Calculated properties

According to r²SCAN, Ba1 O6 S2 Sr1 (space group R-3) (constrained to the BaSrSe2O6 lattice) has a static dielectric constant of 15.8.
According to r²SCAN, F6 K2 Ti1 (space group P63mc) has a static dielectric constant of 7.5.